Computed values

crystal, space group, functional, result
Y2Ir3AuSi4, P-4m2, r2SCAN meta-GGA, imaginary dielectric function ε2 (interband only) at 3 eV 8.0; imaginary dielectric function ε2 (interband only) at 5 eV 8.6
BaAu2As2, C2/m, r2SCAN meta-GGA, imaginary dielectric function ε2 (interband only) at 0.5 eV 22; imaginary dielectric function ε2 (interband only) at 0.75 eV 23; imaginary dielectric function ε2 (interband only) at 1 eV 24; imaginary dielectric function ε2 (interband only) at 1.25 eV 26; imaginary dielectric function ε2 (interband only) at 1.5 eV 22; imaginary dielectric function ε2 (interband only) at 2 eV 16
N₃Zr₄, #139, r2SCAN meta-GGA, imaginary dielectric function ε2 (interband only) at 3 eV 8.7; imaginary dielectric function ε2 (interband only) at 5 eV 6.4
Au₃Ge₄PdY₂, #115, r2SCAN meta-GGA, imaginary dielectric function ε2 (interband only) at 0.5 eV 58; imaginary dielectric function ε2 (interband only) at 0.75 eV 40; imaginary dielectric function ε2 (interband only) at 1 eV 23; imaginary dielectric function ε2 (interband only) at 1.25 eV 29; imaginary dielectric function ε2 (interband only) at 1.5 eV 29; imaginary dielectric function ε2 (interband only) at 2 eV 19
Ag₂CoH₉Rb₃, #166, r2SCAN meta-GGA, imaginary dielectric function ε2 (interband only) at 0.5 eV 10; imaginary dielectric function ε2 (interband only) at 0.75 eV 8.0; imaginary dielectric function ε2 (interband only) at 1 eV 3.1; imaginary dielectric function ε2 (interband only) at 1.25 eV 2.2; imaginary dielectric function ε2 (interband only) at 1.5 eV 0.86; imaginary dielectric function ε2 (interband only) at 2 eV 1.9
rutile MoO2, P42/mnm, r²SCAN+U, imaginary dielectric function ε2 (interband only) at 3 eV 0.78; imaginary dielectric function ε2 (interband only) at 5 eV 4.5
CuRhSrZn, #160, r2SCAN meta-GGA, imaginary dielectric function ε2 (interband only) at 3 eV 7.9; imaginary dielectric function ε2 (interband only) at 5 eV 3.3
MoPd3, Pmmn, r2SCAN meta-GGA, imaginary dielectric function ε2 (interband only) at 3 eV 27; imaginary dielectric function ε2 (interband only) at 5 eV 6.8
Ag₃CuZn₄, #123, r2SCAN meta-GGA, imaginary dielectric function ε2 (interband only) at 3 eV 10; imaginary dielectric function ε2 (interband only) at 5 eV 3.6
LaPd2Au3, P6/mmm, r2SCAN meta-GGA, imaginary dielectric function ε2 (interband only) at 0.5 eV 85; imaginary dielectric function ε2 (interband only) at 0.75 eV 89; imaginary dielectric function ε2 (interband only) at 1 eV 55; imaginary dielectric function ε2 (interband only) at 1.25 eV 31; imaginary dielectric function ε2 (interband only) at 1.5 eV 21; imaginary dielectric function ε2 (interband only) at 2 eV 18
Rh2Si, Pnma, r2SCAN meta-GGA, imaginary dielectric function ε2 (interband only) at 0.5 eV 78; imaginary dielectric function ε2 (interband only) at 0.75 eV 44; imaginary dielectric function ε2 (interband only) at 1 eV 41; imaginary dielectric function ε2 (interband only) at 1.25 eV 43; imaginary dielectric function ε2 (interband only) at 1.5 eV 33; imaginary dielectric function ε2 (interband only) at 2 eV 21
IrLa₄STe₂, #10, r²SCAN+rVV10, imaginary dielectric function ε2 (interband only) at 0.5 eV 31; imaginary dielectric function ε2 (interband only) at 0.75 eV 15; imaginary dielectric function ε2 (interband only) at 1 eV 7.5; imaginary dielectric function ε2 (interband only) at 1.25 eV 5.0; imaginary dielectric function ε2 (interband only) at 1.5 eV 5.2; imaginary dielectric function ε2 (interband only) at 2 eV 3.9
AgSn2Sb, R-3m, r²SCAN+rVV10, imaginary dielectric function ε2 (interband only) at 3 eV 7.5; imaginary dielectric function ε2 (interband only) at 5 eV 2.6
AgPd₄, #71, r2SCAN meta-GGA, imaginary dielectric function ε2 (interband only) at 0.5 eV 111; imaginary dielectric function ε2 (interband only) at 0.75 eV 69; imaginary dielectric function ε2 (interband only) at 1 eV 42; imaginary dielectric function ε2 (interband only) at 1.25 eV 32; imaginary dielectric function ε2 (interband only) at 1.5 eV 25; imaginary dielectric function ε2 (interband only) at 2 eV 17
AsNiZr₂, #38, r2SCAN meta-GGA, imaginary dielectric function ε2 (interband only) at 3 eV 12; imaginary dielectric function ε2 (interband only) at 5 eV 12
Au₄Ba₃Sr, #229, r2SCAN meta-GGA, imaginary dielectric function ε2 (interband only) at 3 eV 2.2; imaginary dielectric function ε2 (interband only) at 5 eV 5.7
SbSe₃Te, #11, r²SCAN+rVV10, imaginary dielectric function ε2 (interband only) at 3 eV 18; imaginary dielectric function ε2 (interband only) at 5 eV 6.1
SrMn2O6, P-31m, r²SCAN+U, imaginary dielectric function ε2 (interband only) at 3 eV 1.5; imaginary dielectric function ε2 (interband only) at 5 eV 8.1
Al₄Cu₃PtY₂, #115, r2SCAN meta-GGA, imaginary dielectric function ε2 (interband only) at 0.5 eV 80; imaginary dielectric function ε2 (interband only) at 0.75 eV 44; imaginary dielectric function ε2 (interband only) at 1 eV 33; imaginary dielectric function ε2 (interband only) at 1.25 eV 21; imaginary dielectric function ε2 (interband only) at 1.5 eV 18; imaginary dielectric function ε2 (interband only) at 2 eV 9.1
Ba2MgPt4Zn3, P-4m2, r2SCAN meta-GGA, imaginary dielectric function ε2 (interband only) at 3 eV 12; imaginary dielectric function ε2 (interband only) at 5 eV 4.5
YPdSn3, Cmmm, r2SCAN meta-GGA, imaginary dielectric function ε2 (interband only) at 0.5 eV 28; imaginary dielectric function ε2 (interband only) at 0.75 eV 27; imaginary dielectric function ε2 (interband only) at 1 eV 27; imaginary dielectric function ε2 (interband only) at 1.25 eV 31; imaginary dielectric function ε2 (interband only) at 1.5 eV 32; imaginary dielectric function ε2 (interband only) at 2 eV 25
BCo₂HfSi, #107, r2SCAN meta-GGA, imaginary dielectric function ε2 (interband only) at 0.5 eV 51; imaginary dielectric function ε2 (interband only) at 0.75 eV 35; imaginary dielectric function ε2 (interband only) at 1 eV 25; imaginary dielectric function ε2 (interband only) at 1.25 eV 25; imaginary dielectric function ε2 (interband only) at 1.5 eV 26; imaginary dielectric function ε2 (interband only) at 2 eV 19
C₂IrLa, #38, r2SCAN meta-GGA, imaginary dielectric function ε2 (interband only) at 0.5 eV 1.3; imaginary dielectric function ε2 (interband only) at 0.75 eV 1.1; imaginary dielectric function ε2 (interband only) at 1 eV 2.4; imaginary dielectric function ε2 (interband only) at 1.25 eV 7.2; imaginary dielectric function ε2 (interband only) at 1.5 eV 10; imaginary dielectric function ε2 (interband only) at 2 eV 17
GaIrNb₁₄, #65, r2SCAN meta-GGA, imaginary dielectric function ε2 (interband only) at 3 eV 18; imaginary dielectric function ε2 (interband only) at 5 eV 16
Mg14AgGa, Amm2, r2SCAN meta-GGA, imaginary dielectric function ε2 (interband only) at 3 eV 2.9; imaginary dielectric function ε2 (interband only) at 5 eV 0.66
In₂Pd₄Y₃, #12, r2SCAN meta-GGA, imaginary dielectric function ε2 (interband only) at 0.5 eV 88; imaginary dielectric function ε2 (interband only) at 0.75 eV 56; imaginary dielectric function ε2 (interband only) at 1 eV 32; imaginary dielectric function ε2 (interband only) at 1.25 eV 22; imaginary dielectric function ε2 (interband only) at 1.5 eV 15; imaginary dielectric function ε2 (interband only) at 2 eV 11
CuNRuSr₂, #123, r2SCAN meta-GGA, imaginary dielectric function ε2 (interband only) at 0.5 eV 21; imaginary dielectric function ε2 (interband only) at 0.75 eV 26; imaginary dielectric function ε2 (interband only) at 1 eV 25; imaginary dielectric function ε2 (interband only) at 1.25 eV 20; imaginary dielectric function ε2 (interband only) at 1.5 eV 14; imaginary dielectric function ε2 (interband only) at 2 eV 11
Al₄Au₃MgSr₂, #115, r2SCAN meta-GGA, imaginary dielectric function ε2 (interband only) at 0.5 eV 71; imaginary dielectric function ε2 (interband only) at 0.75 eV 43; imaginary dielectric function ε2 (interband only) at 1 eV 21; imaginary dielectric function ε2 (interband only) at 1.25 eV 16; imaginary dielectric function ε2 (interband only) at 1.5 eV 15; imaginary dielectric function ε2 (interband only) at 2 eV 13
Cu3Au2, C2/m, r2SCAN meta-GGA, imaginary dielectric function ε2 (interband only) at 0.5 eV 67; imaginary dielectric function ε2 (interband only) at 0.75 eV 29; imaginary dielectric function ε2 (interband only) at 1 eV 10; imaginary dielectric function ε2 (interband only) at 1.25 eV 4.8; imaginary dielectric function ε2 (interband only) at 1.5 eV 2.8; imaginary dielectric function ε2 (interband only) at 2 eV 8.4
Co₄Nb₄Si₇, #139, r2SCAN meta-GGA, imaginary dielectric function ε2 (interband only) at 3 eV 14; imaginary dielectric function ε2 (interband only) at 5 eV 12
La₂STe, #166, r²SCAN+rVV10, imaginary dielectric function ε2 (interband only) at 0.5 eV 81; imaginary dielectric function ε2 (interband only) at 0.75 eV 40; imaginary dielectric function ε2 (interband only) at 1 eV 25; imaginary dielectric function ε2 (interband only) at 1.25 eV 18; imaginary dielectric function ε2 (interband only) at 1.5 eV 7.9; imaginary dielectric function ε2 (interband only) at 2 eV 2.9
La3P2S, Immm, r²SCAN+rVV10, imaginary dielectric function ε2 (interband only) at 0.5 eV 1.2; imaginary dielectric function ε2 (interband only) at 0.75 eV 0.35; imaginary dielectric function ε2 (interband only) at 1 eV 0.17; imaginary dielectric function ε2 (interband only) at 1.25 eV 0.12; imaginary dielectric function ε2 (interband only) at 1.5 eV 0.10; imaginary dielectric function ε2 (interband only) at 2 eV 3.6